r²SCAN+SOC gives monoclinic AuF (#11) (remark: The undoped crystal's own electrons and holes change the coefficient by 10 μV/K or more up to 10²⁰ per cm³ at 300 K, up to 10²⁰ at 600 K and up to 10²⁰ at 900 K, and the second set's often at heavier doping and lower temperature too. Those values hang on the overlap, and on giving electrons and holes the same relaxation time. r2SCAN can close a real gap. HSE06 gives these bands a gap of 0.23 eV) a undoped Seebeck coefficient with scattering by density of states (300 K) of 97 μV/K, a undoped Seebeck coefficient with scattering by density of states (600 K) of 85 μV/K and a undoped Seebeck coefficient with scattering by density of states (900 K) of 75 μV/K.
HSE06+SOC predicts that CaAl2Si2-type BaMg2As2 (P-3m1) has a undoped Seebeck coefficient with scattering by density of states (900 K) of -154 μV/K.
HSE06+SOC predicts that hexagonal Al3LuC3 (#194) has a undoped Seebeck coefficient with scattering by density of states (600 K) of 153 μV/K and a undoped Seebeck coefficient with scattering by density of states (900 K) of 71 μV/K.
HSE06+SOC predicts that orthorhombic Ag2SrGeSe4 (#23) has a undoped Seebeck coefficient with scattering by density of states (600 K) of 51 μV/K and a undoped Seebeck coefficient with scattering by density of states (900 K) of 96 μV/K.
HSE06+SOC predicts that tetragonal MgKSb (#129) has a undoped Seebeck coefficient with scattering by density of states (900 K) of -788 μV/K.
r²SCAN+SOC gives monoclinic TiZnBi2O6 (#8) a undoped Seebeck coefficient with scattering by density of states (900 K) of -649 μV/K.